orthorhombic CoNiPt14 (#38) by r²SCAN → Co-site μ_spin magnitude (incl. SOC) 2.33 μB, Ni-site μ_spin magnitude (incl. SOC) 1.11 μB, net spin moment with SOC 6.33 μB per formula unit
trigonal TiMo3S4Te4 (#156), +1% axial strain in the [11-20] direction by r2SCAN+D3(BJ) → softest optical mode frequency at q = 0 (negative if unstable) 15.92 1/cm
monoclinic NiAsF (#4) by r2SCAN and PBEsol+U → stiffness coefficient c11 152 GPa, stiffness coefficient c12 80.6 GPa, stiffness coefficient c13 64.4 GPa, stiffness coefficient c22 122 GPa, stiffness coefficient c23 79.1 GPa, stiffness coefficient c33 150 GPa
CsB3H8 (Cmcm), electrons by r2SCAN+SOC → (PF/τ)_max (300 K) 18 ×10¹⁰ W/(m K² s), (PF/τ)_max (600 K) 37 ×10¹⁰ W/(m K² s), (PF/τ)_max (900 K) 47 ×10¹⁰ W/(m K² s)
Fe2GaAl (I4/mmm) by TASK → density of states within about 0.4 eV of the Fermi energy 0.949 states/eV per atom, spin polarization around the Fermi energy -73.72 %, largest on-site spin moment 2.357 μB
orthorhombic NbPd2 (#71), 3 GPa by r²SCAN → a 2.815 angstrom, cell length b 3.912 angstrom, lattice parameter c 8.371 angstrom, density ρ 11.02 g/cm³, average nearest-neighbour interatomic distance 2.784 angstrom, d_min(Nb–first shell) 2.784 angstrom
hexagonal MoB2S4 (#187) by r2SCAN+rVV10 → density ρ 3.73 g/cm³, formation energy with respect to competing phases 23 meV/atom, atomization energy per atom 5.10 eV per atom
BiScTe3 (R3m) by r2SCAN and r2SCAN+rVV10 → high-frequency dielectric constant 14.9, ε_ion 19.4, refractive index n 3.86, Δn 0.531, reflectance in the transparent region below the gap 0.346, αe 31.7 Å³ per formula unit
triclinic C30H16Cl2CuN4O4 (#2) by r2SCAN+rVV10 shifted to the HSE06 gap → static index of refraction (electronic only) 1.98, high-frequency dielectric constant 3.91, real part of the complex refractive index at 589 nm 2.14, long-wavelength Δn 0.621, optical anisotropy Δn (589 nm) 0.858, direct-transition absorption onset at α = 1 × 10⁴ cm⁻¹ 2.66 eV
KIF4 (I4/mcm) by r²SCAN → n(K 3p) per atom summed over filled states 6.0, potassium 3p band centre (filled states only, valence band top at zero) -11.17 eV, n(I 5p) per atom summed over filled states 3.0, iodine 5p band centre (filled states only, valence band top at zero) -3.09 eV, n(F 2p) per atom summed over filled states 5.5, fluorine 2p band centre (filled states only, valence band top at zero) -3.62 eV
rhombohedral lead zirconate titanate 50/50 (#160), Co interstitial, Δμ at the growth limit of lowest defect ΔHf by r2SCAN with HSE06 band edges (remark: further charges may be stable) → formation energy (charge +4, Fermi level at VBM) -4.73 eV, formation energy (charge +3, Fermi level at VBM) -4.18 eV, formation energy (charge +2, Fermi level at VBM) -2.79 eV, formation energy (charge +1, Fermi level at VBM) -0.40 eV
orthorhombic Cs2TiSe3 (#63), biaxially strained by -2% in the (010) plane by GGA-PBEsol → strain-induced change in total energy 3.819 meV/atom, direction-averaged in-plane stress σip (positive for tension) -0.937 GPa